r2SCAN+rVV10 predicts that Al2TeSe4 (space group I4/m) has a vibrational entropy (50 K) of 32.9 J/(mol K), a vibrational entropy (100 K) of 89.6 J/(mol K), a vibrational entropy (200 K) of 179.2 J/(mol K), a vibrational entropy (298 K) of 240.8 J/(mol K), a vibrational entropy (600 K) of 357.0 J/(mol K) and a vibrational entropy (1000 K) of 445.2 J/(mol K).